Computed values

r2SCAN with HSE06 band edges gives Cu on Zn's site in Cu2ZnSnS4 (I-4) (in the growth that favours it most) an E_form at the VBM (q = 0) of 0.68 eV and an E_form at the VBM (q = -1) of 0.85 eV.